First-principles data

| formula | symmetry | theory | result |
|---|---|---|---|
| BaNi2Ga | P63/mmc | r2SCAN | conventional cell volume (Z = 2) 166.6 Å³; volume per atom 20.82 Å³ |
| Zr3Ga | I-4 | PBE | unit cell volume (32 atoms) 685.8 Å³; volume per atom 21.43 Å³ |
| PbSnS2 | Pmn21 | r²SCAN+rVV10 | volume of the unit cell 203.0 Å³; number of formula units Z 2 |
| monoclinic Ca2FeO6Te | #14 | r²SCAN+U | unit cell volume (Z = 2) 239.2 Å³ |
| tetragonal AgCdNaO4Pb | #82 | vdW-DF3-opt1 | unit cell volume (Z = 2) 266.5 Å³ |
| C11b NbSi2 | I4/mmm | r2SCAN | unit cell volume 87.91 Å³; number of formula units Z 2 |
| tetragonal MgSr2Zn | #123 | HSE06 | unit cell volume 134.7 Å³; number of formula units Z 1 |
| VRh2Ga | Fm-3m | LDA | volume of the conventional unit cell (16 atoms) 211.5 Å³; volume per atom 13.22 Å³ |
| tetragonal In2SSn | #122 | HSE06+D3 | unit cell volume (16 atoms) 474.1 Å³; volume per atom 29.63 Å³ |
| trigonal Al3GaIn2N6 | #156 | PET-OMat-S (machine-learned potential) | cell volume V 150.6 Å³; number of atoms in the cell 12 |
| 2H-Ge | - | SevenNet-0 (machine-learned potential) | unit-cell volume 95.26 Å³; number of atoms in the cell 4; volume per atom 23.82 Å³ |
| Pb3Hg2S4Se | R3m | PBEsol | conventional cell volume (hexagonal axes) 717.4 Å³; number of formula units Z 3 |